DFT results

- NaTlS2 (space group #166): DFT-r2SCAN mean on-site interatomic force constant (IFC) for Na 30 N/m, mean on-site interatomic force constant (IFC) for Tl 92 N/m, mean on-site interatomic force constant (IFC) for S 76 N/m
- K2AsH (space group #63): r²SCAN+rVV10 mean on-site interatomic force constant (IFC) for K 27 N/m, mean on-site interatomic force constant (IFC) for As 113 N/m, mean on-site interatomic force constant (IFC) for H 85 N/m
- Ba3V2O3S4 (space group #173): DFT-r2SCAN mean on-site interatomic force constant (IFC) for Ba 78 N/m, mean on-site interatomic force constant (IFC) for V 435 N/m, mean on-site interatomic force constant (IFC) for O 223 N/m, mean on-site interatomic force constant (IFC) for S 101 N/m
- BiIn2IrO8 (space group #65): DFT-r2SCAN mean on-site interatomic force constant (IFC) for Bi 382 N/m, mean on-site interatomic force constant (IFC) for In 256 N/m, mean on-site interatomic force constant (IFC) for Ir 683 N/m, mean on-site interatomic force constant (IFC) for O 210 N/m
- BaMgP2O7 (space group P21/c): DFT-r2SCAN mean on-site interatomic force constant (IFC) for Ba 100 N/m, mean on-site interatomic force constant (IFC) for Mg 162 N/m, mean on-site interatomic force constant (IFC) for P 1038 N/m, mean on-site interatomic force constant (IFC) for O 358 N/m
- Zr3Pd3Sb4 (space group #220): DFT-r2SCAN mean on-site interatomic force constant (IFC) for Zr 94 N/m, mean on-site interatomic force constant (IFC) for Pd 156 N/m, mean on-site interatomic force constant (IFC) for Sb 141 N/m
- CaMg2Se3 (space group #71): DFT-r2SCAN mean on-site interatomic force constant (IFC) for Ca 94 N/m, mean on-site interatomic force constant (IFC) for Mg 53 N/m, mean on-site interatomic force constant (IFC) for Se 89 N/m
- cubic spinel cadmium chromite: r²SCAN+U mean on-site interatomic force constant (IFC) for Cd 175 N/m, mean on-site interatomic force constant (IFC) for Cr 361 N/m, mean on-site interatomic force constant (IFC) for O 233 N/m
- PdSe2Br6 (space group P-1): r²SCAN+rVV10 mean on-site interatomic force constant (IFC) for Pd 180 N/m, mean on-site interatomic force constant (IFC) for Se 167 N/m, mean on-site interatomic force constant (IFC) for Br 70 N/m
- Ca2BiO2(AsO4) (space group #36): DFT-r2SCAN mean on-site interatomic force constant (IFC) for Ca 125 N/m, mean on-site interatomic force constant (IFC) for Bi 249 N/m, mean on-site interatomic force constant (IFC) for As 789 N/m, mean on-site interatomic force constant (IFC) for O 212 N/m
- Sc2CrTeO8 (space group #65): DFT-r2SCAN mean on-site interatomic force constant (IFC) for Sc 250 N/m, mean on-site interatomic force constant (IFC) for Cr 356 N/m, mean on-site interatomic force constant (IFC) for Te 667 N/m, mean on-site interatomic force constant (IFC) for O 222 N/m
- ZnNbO3F (space group #12): DFT-r2SCAN mean on-site interatomic force constant (IFC) for Zn 161 N/m, mean on-site interatomic force constant (IFC) for Nb 616 N/m, mean on-site interatomic force constant (IFC) for O 246 N/m, mean on-site interatomic force constant (IFC) for F 107 N/m
- LiLa2OsO6 (space group #14): DFT-r2SCAN mean on-site interatomic force constant (IFC) for Li 48 N/m, mean on-site interatomic force constant (IFC) for La 169 N/m, mean on-site interatomic force constant (IFC) for Os 647 N/m, mean on-site interatomic force constant (IFC) for O 178 N/m
- NiBi2 (space group #12): r²SCAN+rVV10 mean on-site interatomic force constant (IFC) for Ni 88 N/m, mean on-site interatomic force constant (IFC) for Bi 74 N/m
- Ba5Tm8Zn4O21 (space group #87): DFT-r2SCAN mean on-site interatomic force constant (IFC) for Ba 110 N/m, mean on-site interatomic force constant (IFC) for Tm 251 N/m, mean on-site interatomic force constant (IFC) for Zn 180 N/m, mean on-site interatomic force constant (IFC) for O 152 N/m
- GaAlSbAs (space group #160): r²SCAN+rVV10 mean on-site interatomic force constant (IFC) for Ga 122 N/m, mean on-site interatomic force constant (IFC) for Al 164 N/m, mean on-site interatomic force constant (IFC) for Sb 169 N/m, mean on-site interatomic force constant (IFC) for As 149 N/m